First-principles data

Within HSE06, Rb6AlSb3 (space group P21/m) is found to have a calculated bandgap of 0.86 eV. Within r²SCAN+rVV10 with HSE06 band edges, Sb on the In site (SbIn) in InAlSb₂ (space group P4̄m2, #115) (remark: further charges may be stable) is found to have a double donor level (2+/+) above E_v of 0.25 eV, a double donor level (2+/+) below E_c of 1.01 eV, a donor level (+/0) above E_v of 0.65 eV and a donor level (+/0) below E_c of 0.61 eV. BaDy₂PdO₅ (space group P4/mbm, #127) was studied in r²SCAN, where its max. phonon frequency equals 716 cm-1, its first moment of the normalized phonon density of states equals 280 cm-1, its Debye temperature θ_D from the average phonon frequency equals 538 K, its maximum phonon gap equals 126 cm-1, its zero-point energy (ZPE) equals 52.1 meV/atom and its constant-volume specific heat capacity at 298 K equals 0.289 J/(g K). Within r²SCAN, Y5Ni2Bi (space group I4/mcm) is found to have an interband contribution to ε_2 at 0.5 eV of 71, an interband contribution to ε_2 at 0.75 eV of 44, an interband contribution to ε_2 at 1 eV of 31, an interband contribution to ε_2 at 1.25 eV of 26, an interband contribution to ε_2 at 1.5 eV of 19 and an interband contribution to ε_2 at 2 eV of 15. The (105) face of CaNi₂Si₂ (space group I4/mmm, #139) (nonmagnetic calculation) was studied in r²SCAN, where its work function Φ equals 3.58 eV. ZrCu2Ni2Ga (space group Imm2) (+0.5% biaxial strain in the (001) plane) was studied in HSE12, where its calculated bandgap equals 0.00 eV. TaVW₄ (space group P4/mmm, #123) was studied in MACE-MPA-0 (machine-learned potential), where its C44 equals 83.19 GPa, its Poisson's ratio (Voigt–Reuss–Hill average) equals 0.349, its v_L (polycrystal) equals 5.274 km/s, its polycrystalline transverse sound velocity equals 2.539 km/s and its Θ_D (elastic) equals 337.0 K. Within r²SCAN, Ca₅Si₂Bi (space group I4/mcm, #140) is found to have a number of electrons per f.u. not assigned to any atom of 0.31. amorphous Si46N34C20 at 2.736 g/cm³ was studied in r²SCAN+rVV10 (remark: a learned potential made the glass; the glass is under strong stress), where its average BEC of C equals -2.36 e, its average BEC of N equals -2.70 e and its average BEC of Si equals 3.01 e. Ni₂B (space group Fddd, #70) was studied in r²SCAN, where its width of the hyperbolic frequency range equals 0.00 eV and its avg. Im ε_inter for λ from 800 to 2500 nm equals 41. Within rVV10, neutral Bi on the In site (BiIn) (site 1 of 3) in BiIn₃Sb₂Te₉ (space group P1, #1) (30-atom simulation cell) is found to have a N(E) within ~0.4 eV of E_F of 0.290 states/eV per atom. CaLa4Co (space group P21/m) was studied in r²SCAN, where its energy above the convex hull equals 86 meV/atom, its cohesive energy per atom equals 3.71 eV per atom and its calculated density equals 5.23 g/cm3. A substitutional N impurity at the O site (NO) in BaPd(SO₄)₂ (space group C2/m, #12) (Wyckoff 8j, x = 0.0, y = 0.26, z = 0.31) was studied in r²SCAN with HSE06 band edges, where its number of unpaired electrons (q = 0) equals 1 and its number of unpaired electrons (q = -1) equals 0.00. Within mBEEF, ZrRh6Al (space group P4/mmm) (+2% biaxial strain in the (001) plane) is found to have a N(E) within ~0.2 eV of E_F of 0.714 states/eV per atom. SmBi₂O₄I (space group P4/mmm, #123) was studied in r²SCAN, where its occupation n_2p per O atom equals 5.0, its barycentre of the filled part of the O 2p band referenced to the valence band edge E_v equals -2.56 eV, its occupation n_5p per I atom equals 5.5 and its barycentre of the filled part of the I 5p band referenced to the valence band edge E_v equals -1.40 eV. Within r²SCAN, Sc4RuGa3 (space group P4/mmm) is found to have a free-carrier plasma energy without interband screening of 3.39 eV, a smallest principal Drude plasma energy ħω_p of 3.04 eV, a first (lowest) plasmon energy of 14.11 eV, a fraction of incident sunlight absorbed by an opaque specimen of 44 %, a T_lum (film thickness 10 nm) of 18 % and a width of the hyperbolic frequency range of 0.00 eV.